DFT results

Calculations on the 57Fe Mössbauer spectrum of C1 Fe2 Ge1 Pu1 in Cmcm with r²SCAN yield an iron isomer shift referenced to α-Fe foil of 0.12 mm/s, a Fe Mössbauer ΔEQ of -0.77 mm/s, a principal EFG component Vzz at the Fe site of -4.34 ×10²¹ V/m², a ηQ(Fe) of 0.64 and a spin moment projected onto the Fe atomic sphere of 2.07 μ_B.

With r²SCAN+rVV10, we obtain for the 57Fe Mössbauer spectrum of C14H8F12FeP2 in C2/c an iron isomer shift referenced to α-Fe foil of 0.42 mm/s, a Fe Mössbauer ΔEQ of 1.87 mm/s, a principal EFG component Vzz at the Fe site of 11.1 ×10²¹ V/m² and a ηQ(Fe) of 0.29.

Calculations on the 57Fe Mössbauer spectrum of Bi2 Fe1 Pd1 Zr2 in I-42d with r²SCAN yield an iron isomer shift referenced to α-Fe foil of 0.25 mm/s, a Fe Mössbauer ΔEQ of 0.07 mm/s, a principal EFG component Vzz at the Fe site of 0.43 ×10²¹ V/m² and a ηQ(Fe) of 0.00.